AgPd2H2 [P3m1] / r2SCAN meta-GGA / conventional cell volume (5 atoms): 54.90 Å³ / volume per atom: 10.98 Å³
InKTe [Cmcm] / DFT (PBEsol) / conventional cell volume (12 atoms): 431.1 Å³
C2H2N2S2 [Pbca] / rVV10 / conventional cell volume: 895.4 Å³ / number of atoms in the cell: 64
Co3Y2Ge [R-3m] / DFT (PBEsol) / conventional cell volume (hexagonal axes, Z = 3): 272.1 Å³ / volume per atom: 15.12 Å³
HgGeS [P21/m] / r2SCAN meta-GGA / conventional cell volume (Z = 2): 154.6 Å³
Re4Ca3Ge4 [I-43m] / r2SCAN meta-GGA / conventional cell volume: 462.9 Å³ / number of formula units Z: 2
Sn4In7Zn4MoSb15I [P1] / r2SCAN+rVV10 / conventional cell volume: 1033 Å³ / number of formula units Z: 1 / volume per atom: 32.28 Å³
Ti5C2N3 [C2/m] / DFT (PBE) / conventional cell volume (Z = 2): 196.1 Å³ / volume per atom: 9.804 Å³
Au2Cs6OBr2 [C2/m] / r2SCAN+rVV10 / conventional cell volume (Z = 2): 986.9 Å³
Li3Sb [Fm-3m] / SCAN / conventional cell volume: 280.4 Å³ / number of formula units Z: 4
fluorite-type LuH2 / DFT (PBE) / conventional cell volume (Z = 4): 126.3 Å³
Pd3TeS4Se [R3] / rVV10 / conventional cell volume (hexagonal axes): 537.9 Å³ / number of formula units Z: 3